Calculations on SnCrSbO₆ (space group P4₂nm, tetragonal) with HSE06, on the structure from r2SCAN+U yield an ion-clamped dielectric constant of 4.20.